Simulation summary

| Formula | Space group | Theory | Result |
|---|---|---|---|
| AlP$_{2}$ | P6/mmm | PET-OMAD-S (machine-learned potential) | unit-cell volume (Z = 1) 46.36 Å³; volume per atom 15.45 Å³ |
| Sr$_{8}$Hg$_{7}$CdS$_{16}$ | P-1 | HSEsol | volume of the unit cell 843.2 Å³; number of formula units Z 1 |
| TaPd3 | P63/mmc | GGA-PBEsol | volume of the unit cell (8 atoms) 119.7 Å³ |
| H-lanthanum borate | - | MACE-MPA-0 (machine-learned potential) | unit cell volume (Z = 2) 132.7 Å³ |
| Zr2Mn4BeN2 | Ama2 | r²SCAN+rVV10 | unit-cell volume (36 atoms) 458.6 Å³; volume per atom 12.74 Å³ |
| LiPtGa$_{2}$ | Fm-3m | r²SCAN | unit cell volume (Z = 4) 227.4 Å³ |
| Cu$_{2}$SiSe$_{3}$ | Cmc2$_{1}$ | GGA-PBEsol | unit cell volume (Z = 4) 488.1 Å³ |
| B1 zirconium nitride | - | MACE-MPA-0 (machine-learned potential) | unit cell volume 97.95 Å³; number of atoms in the cell 8 |